DFT results

[r2SCAN+rVV10] PtS2O6F2 (#147): shortest S–O bond length = 1.45 Å, shortest S–F bond length = 1.56 Å, shortest Pt–O bond length = 2.24 Å
[r2SCAN+U] Zn3CuRb4F12 (#139): shortest Cu–F bond length = 1.92 Å, shortest Zn–F bond length = 2.01 Å, shortest Rb–F bond length = 2.90 Å
[r2SCAN meta-GGA] TiAs2 (#12): nearest-neighbour As–As distance = 2.57 Å, shortest Ti–As bond length = 2.60 Å
[r2SCAN meta-GGA] InZnF5 (#15): shortest Zn–F bond length = 1.91 Å, shortest In–F bond length = 2.05 Å
[r2SCAN meta-GGA] PuK2O2F4 (#12): shortest Pu–O bond length = 1.76 Å, shortest Pu–F bond length = 2.20 Å, shortest K–F bond length = 2.73 Å
[r2SCAN+rVV10] NiTa2S5 (#63): shortest Ni–S bond length = 2.21 Å, shortest Ta–S bond length = 2.42 Å
[r2SCAN meta-GGA] Mg4Pt5Al (P4/mmm): shortest Pt–Al bond length = 2.61 Å, shortest Mg–Pt bond length = 2.73 Å
[r2SCAN+rVV10] HfAg2Tl2Te4 (#12): shortest Ag–Te bond length = 2.77 Å, shortest Hf–Te bond length = 2.93 Å, shortest Tl–Te bond length = 3.37 Å
[r2SCAN meta-GGA] Ni4Zn3 (R-3): shortest Ni–Zn bond length = 2.43 Å, nearest-neighbour Ni–Ni distance = 2.45 Å
[r2SCAN+U] Pu2BiK3O9 (#5): shortest Pu–O bond length = 1.87 Å, shortest Bi–O bond length = 2.09 Å, shortest K–O bond length = 2.85 Å
[r2SCAN meta-GGA] Ag10Ge4O13 (#2): shortest Ge–O bond length = 1.72 Å, shortest Ag–O bond length = 2.14 Å
[r2SCAN+rVV10] PdCs2Br2F4 (#139): shortest Pd–F bond length = 1.94 Å, shortest Pd–Br bond length = 2.47 Å, shortest Cs–F bond length = 3.28 Å
[r2SCAN+rVV10] C4H7AgN2O3 (#20): shortest N–H bond length = 1.01 Å, shortest C–H bond length = 1.09 Å, shortest C–O bond length = 1.24 Å, shortest Ag–O bond length = 2.10 Å
[r2SCAN+rVV10] BaN2H14B2 (#30): shortest N–H bond length = 1.02 Å, shortest B–H bond length = 1.22 Å, shortest Ba–H bond length = 2.76 Å
[r2SCAN meta-GGA] AuPdSe2 (#166): shortest Au–Se bond length = 2.41 Å, shortest Pd–Se bond length = 2.55 Å
[r2SCAN meta-GGA] CePbTeO6 (#163): shortest Te–O bond length = 1.94 Å, shortest Ce–O bond length = 2.27 Å, shortest Pb–O bond length = 2.58 Å
[r2SCAN+rVV10] IrAc2Te (#166): shortest Ac–Ir bond length = 3.03 Å, shortest Ac–Te bond length = 3.43 Å
[r2SCAN+U+rVV10] Mn2CuRb3Br9 (#164): shortest Cu–Br bond length = 2.58 Å, shortest Mn–Br bond length = 2.62 Å, shortest Rb–Br bond length = 3.69 Å
[r2SCAN+rVV10] BePbRbBr5 (#15): shortest Be–Br bond length = 2.19 Å, shortest Pb–Br bond length = 2.88 Å, shortest Rb–Br bond length = 3.25 Å
[r2SCAN meta-GGA] RuO5S (#15): shortest S–O bond length = 1.48 Å, shortest Ru–O bond length = 1.83 Å
[r2SCAN+rVV10] CuTeCl6 (#5): shortest Cu–Cl bond length = 2.20 Å, shortest Te–Cl bond length = 2.36 Å
[r2SCAN meta-GGA] Pd8NiCo2 (#12): shortest Co–Pd bond length = 2.62 Å, shortest Ni–Pd bond length = 2.64 Å
[r2SCAN+U] Co2CdSrF8 (#65): shortest Co–F bond length = 1.99 Å, shortest Cd–F bond length = 2.22 Å, shortest Sr–F bond length = 2.36 Å
[r2SCAN+U] FeAc3O6 (#36): shortest Fe–O bond length = 1.90 Å, shortest Ac–O bond length = 2.43 Å